{"formula": "HfNb5C4", "sg": "C2/m", "case": "interstitial Mg", "xc": "r2SCAN meta-GGA", "E_b of one added Mg atom [eV]": -4.67, "intercalation voltage for one added Mg atom [V]": -2.33, "excess volume of the cell with one added Mg atom over the pristine cell [Å3]": 13.1, "change in the cell's net magnetic moment due to a single magnesium interstitial [Bohr magnetons]": 0.00}